## Sr3In2Bi4 (space group Pnnm)
r²SCAN+rVV10 results
mean Sr Bader volume: 21.6 Å3
mean In Bader volume: 29.1 Å3
mean Bi Bader volume: 49.3 Å3

## Mg4TiN4 (space group P-1)
r²SCAN with HSE06 band edges results
p-type pinning energy E_pin(p) − E_VBM: 1.13 eV
n-type doping limit (E_CBM − EF): -0.55 eV

## P63/mmc Ti(0001) on Pnma YScO3(100)
r²SCAN+rVV10 results
remark: this method failed a lab check: work of separation
work of separation (WoS): 2.42 J m⁻²

## Tl2AgCuBr5 (space group Cmc2_1)
r²SCAN+U+rVV10 results
Drude plasma frequency: 1.32 eV
RMS Fermi velocity: 1.87 ×10⁵ m/s
λ × ρ0: 57.2 ×10⁻¹⁶ Ω m²
smallest intraband plasma frequency: 0.48 eV
largest intraband plasma frequency: 1.67 eV
figure of merit ρλ along the optimal transport axis: 38.1 ×10⁻¹⁶ Ω m²